Calculated properties

| compound | symmetry | case | experimental value | method | remark | result |
|---|---|---|---|---|---|---|
| diamond cubic elemental silicon | Fd-3m, cubic | nitrogen interstitial | Si (Fd-3m): defect level below the conduction band 0.142 eV (for N, donor, ion implanted at 625 C, possibly interstitial N), defect level below the conduction band 0.142 eV (for N, donor, implanted at 625 C, possibly interstitial N) | r2SCAN with HSE06 band edges | - | E(+/0) - E_VBM 0.53 eV; E_CBM - E(+/0) 0.62 eV; E(0/-) - E_VBM 0.93 eV; E_CBM - E(0/-) 0.22 eV |
| baddeleyite-type hafnium(IV) oxide | - | aluminum-fluorine pair (Al_Hf–F_O) | - | PBE0 | - | E(+/0) - E_VBM 0.76 eV |
| wurtzite CdS | P63mc | S on Cd's site | - | r2SCAN+rVV10 with HSE06 band edges | - | E(-/2-) - E_VBM 1.85 eV; E_CBM - E(-/2-) 0.37 eV |
| bixbyite In2O3 | Ia-3 | W on In's site next to interstitial O | - | r2SCAN meta-GGA | - | E(3+/+) - E_VBM 0.28 eV |
| ordered ZnSe0.5S0.5 | R3m, rhombohedral | sulfur self-interstitial | - | HSE06 hybrid DFT | - | E(+/0) - E_VBM 0.22 eV; E_CBM - E(+/0) 2.39 eV |
| MoTeO6 | R-3, rhombohedral | niobium substituting for molybdenum | - | HSE06 hybrid DFT | - | E(3+/-) - E_VBM 1.07 eV; E_CBM - E(3+/-) 1.80 eV |
| alpha-Al2O3 | R-3c | Ca on Al's site next to a vacancy of Al | - | PBE0 | Ca_Al–v_Al(+3) can rearrange into a lower defect; the host may rearrange around Ca_Al–v_Al(+3); Ca_Al–v_Al(+2) can rearrange into a lower defect; the host may rearrange around Ca_Al–v_Al(+2); Ca_Al–v_Al can rearrange into a lower defect | E(3+/2+) - E_VBM 0.49 eV |
| GaAlP2 | I-42d | Si on Ga's site | - | HSE06 hybrid DFT | - | E(+/0) - E_VBM 2.24 eV; E_CBM - E(+/0) 0.05 eV |
| Rb4Mg3H10 | Cmce | H vacancy, site 8f at 0 0.24 0.36 | - | r2SCAN with HSE06 band edges | - | E(+/0) - E_VBM 2.71 eV; E_CBM - E(+/0) 1.75 eV; E(0/-) - E_VBM 3.91 eV; E_CBM - E(0/-) 0.55 eV |
| LiAg2PS4 | I-42m, tetragonal | nickel substituting for lithium | - | HSE06 hybrid DFT | - | E(+/0) - E_VBM 0.62 eV; E_CBM - E(+/0) 2.15 eV |
| BaZn2(PO4)2 | P21/c, monoclinic | barium antisite on the zinc site, Wyckoff position 4e at (0.43, 0.07, 0.71) | - | r2SCAN with HSE06 band edges | - | E(+/0) - E_VBM 1.25 eV; E_CBM - E(+/0) 4.86 eV |
| quartz (silicon(IV) oxide) | P3221, trigonal | carbon-hydrogen pair (C_Si–H_i) | - | PBE0 | - | E(+/-) - E_VBM 5.35 eV |